Calculated properties

[r²SCAN] NaLiIrCl6 (P-31c), 193Ir Mössbauer spectrum: isomer shift against Ir metal (Ir) = -1.17 mm/s
[r²SCAN] LaZrIr2Al (I-4m2), 193Ir Mössbauer spectrum: isomer shift against Ir metal (Ir) = 2.05 mm/s
[r²SCAN] YIr2Al3 (P6/mmm), 193Ir Mössbauer spectrum: isomer shift against Ir metal (Ir) = 0.05 mm/s
[r²SCAN] skutterudite As3Ir, Mössbauer signal from 193Ir nuclei: isomer shift against Ir metal (Ir) = -0.13 mm/s
[r²SCAN] Ir2La2Mg (Immm, orthorhombic), Mössbauer signal from 193Ir nuclei: isomer shift against Ir metal (Ir) = 1.70 mm/s
[r²SCAN] Ir3LaPd2 (P6/mmm, hexagonal), Mössbauer signal from 193Ir nuclei: isomer shift against Ir metal (Ir) = 1.01 mm/s
[r²SCAN] FeNiRhIr (Pmm2), 193Ir Mössbauer spectrum: isomer shift against Ir metal (Ir) = 0.70 mm/s
[r²SCAN] F3Ir2O2 (C2/c, monoclinic), Mössbauer signal from 193Ir nuclei: isomer shift against Ir metal (Ir) = -2.01 mm/s
[r²SCAN] IrLa2O7Rb2 (R-3c, rhombohedral), Mössbauer signal from 193Ir nuclei: isomer shift against Ir metal (Ir) = 1.03 mm/s
[r²SCAN] Ga4IrPt3Sr2 (P-4m2, tetragonal), Mössbauer signal from 193Ir nuclei: isomer shift against Ir metal (Ir) = -0.30 mm/s